First-principles data

formula; space group; case; theory; result
AlCo2La2Mg3; Cm; -; DFT (r2SCAN); "spectral reflectance R(λ) at 450 nm 53 %; spectral reflectance R(λ) at 550 nm 51 %; spectral reflectance R(λ) at 633 nm 51 %; spectral reflectance R(λ) at 650 nm 51 %"
Ag2Yb(101) surface; I4/mmm; terminated by half a plane of Ag, with Yb beneath; DFT (r2SCAN); work function Φ 3.31 eV